{"formula": "Pt8Pd2ZnHg", "sg": "I4/mmm", "case": "on the lattice of Pt8Ni2ZnHg", "xc": "vdW-DF2", "DOS within ~0.4 eV of EF [states/eV per atom]": 1.244}
{"formula": "Ta2Sn3S2Se8", "sg": "No. 156", "case": "bromine at the sulfur position (Br_{S}) (next to 3 Ta), site fraction 1/6", "xc": "LDA", "DOS within ~0.4 eV of EF [states/eV per atom]": 0.301}
{"formula": "GdNiZn", "sg": "No. 157", "case": "aluminum at the nickel position (Al_{Ni}) (9-fold site), site fraction 1/9", "xc": "HSE", "DOS within ~0.4 eV of EF [states/eV per atom]": 0.526, "spin polarisation near the Fermi level [%]": 6.76, "total magnetization of the cell [Bohr magnetons]": 66.64, "maximum local spin moment [Bohr magnetons]": 7.175}
{"formula": "Sc5As4Se", "sg": "No. 87", "case": "neutral scandium vacancy (V_{Sc}) (next to 5 As and 1 Se), 30-site supercell", "xc": "GGA-PBEsol", "DOS within ~0.4 eV of EF [states/eV per atom]": 0.205}
{"formula": "PdPtSn4", "sg": "No. 123", "xc": "r²SCAN-L", "DOS within ~0.4 eV of EF [states/eV per atom]": 0.419, "mixing enthalpy with respect to Fm-3m PtSn2 and Fm-3m PdSn2 [meV atom⁻¹]": 4.185}
{"formula": "MnPd14Au", "sg": "No. 123", "case": "copper at the palladium position (Cu_{Pd}) (site 3 of 5), site fraction 1/28", "xc": "HSE", "DOS within ~0.4 eV of EF [states/eV per atom]": 0.554, "spin polarisation near the Fermi level [%]": -59.95, "maximum local spin moment [Bohr magnetons]": 4.483}
{"formula": "MnRu4FeGa2", "sg": "No. 123", "xc": "GGA-PBEsol", "DOS within ~0.4 eV of EF [states/eV per atom]": 0.657, "maximum local spin moment [Bohr magnetons]": 2.669}
{"formula": "La2AlFeO6", "sg": "No. 225", "case": "1/1 superlattice", "xc": "GGA-PBEsol", "remark": "doubtful: the run may have ended in a false, metastable or unconverged electronic or spin state", "DOS within ~0.4 eV of EF [states/eV per atom]": 0.528, "spin polarisation near the Fermi level [%]": -26.72, "maximum local spin moment [Bohr magnetons]": 2.885}
{"formula": "Ba5Ga5Si", "sg": "No. 187", "case": "tin at the silicon position (Sn_{Si}), site fraction 1/4", "xc": "GGA-PBEsol", "remark": "doubtful", "DOS within ~0.4 eV of EF [states/eV per atom]": 0.418}
{"formula": "FePdNi4", "sg": "No. 164", "case": "1/1 superlattice", "xc": "AM05", "DOS within ~0.4 eV of EF [states/eV per atom]": 1.319, "spin polarisation near the Fermi level [%]": -59.38, "maximum local spin moment [Bohr magnetons]": 2.587}
{"formula": "Pd3Ni5Ge4", "sg": "No. 6", "xc": "r²SCAN", "DOS within ~0.4 eV of EF [states/eV per atom]": 0.480}
{"formula": "TiV5Sb2", "sg": "No. 115", "case": "neutral antisite titanium on the vanadium sublattice (Ti_{V}) (site 1 of 2), 32-site supercell", "xc": "r²SCAN+SOC", "DOS within ~0.4 eV of EF [states/eV per atom]": 1.016}
{"formula": "Zr3Ta4C7", "sg": "C2/m", "case": "Ti substituting for Zr (site 1 of 2), 1 in 9", "xc": "HSE", "DOS within ~0.4 eV of EF [states/eV per atom]": 0.216}
{"formula": "Hf2Zr2S7Te", "sg": "Cm", "xc": "r²SCAN+D3(BJ)", "DOS within ~0.4 eV of EF [states/eV per atom]": 0.141}
{"formula": "CaRh4P3", "sg": "P4/mmm", "xc": "HISS", "DOS within ~0.4 eV of EF [states/eV per atom]": 0.240}
{"formula": "Au7GaSn2Sb2", "sg": "No. 139", "xc": "BEEF-vdW", "DOS within ~0.4 eV of EF [states/eV per atom]": 0.445}
{"formula": "InGa5N5Sb", "sg": "P3m1", "case": "C substituting for N (site 3 of 5), 1 in 15", "xc": "SOGGA", "DOS within ~0.4 eV of EF [states/eV per atom]": 0.171}
{"formula": "R-phase NiTi", "sg": "No. 147", "xc": "mBEEF", "DOS within ~0.4 eV of EF [states/eV per atom]": 1.090}
{"formula": "Nb2TiC3", "sg": "No. 12", "case": "neutral carbon vacancy (V_{C}) (site 1 of 2), 36-site supercell", "xc": "GGA-PBEsol", "DOS within ~0.4 eV of EF [states/eV per atom]": 0.311}
{"formula": "SrAg2GaSn", "sg": "C2", "xc": "HSE", "DOS within ~0.4 eV of EF [states/eV per atom]": 0.359}
{"formula": "Fe", "sg": "Fm-3m", "case": "spins parallel", "experiment": "Fe (γ (fcc), Fm-3m): ordered moment = 0.7 μB (for Fe, approximate, metastable γ-Fe at low temperature)", "xc": "AM05", "DOS within ~0.4 eV of EF [states/eV per atom]": 1.612, "maximum local spin moment [Bohr magnetons]": 0.040}
{"formula": "MoN", "sg": "No. 156", "case": "scandium at the molybdenum position (Sc_{Mo}), site fraction 1/18", "xc": "OFR2", "DOS within ~0.4 eV of EF [states/eV per atom]": 0.529}
{"formula": "ordered Ba0.5Ca0.5Pt2BiSb", "sg": "No. 6", "case": "1/1 superlattice", "xc": "mBEEF", "DOS within ~0.4 eV of EF [states/eV per atom]": 0.478}
{"formula": "ZrTiVO", "sg": "No. 71", "xc": "rMS-RPBEl", "DOS within ~0.4 eV of EF [states/eV per atom]": 0.760}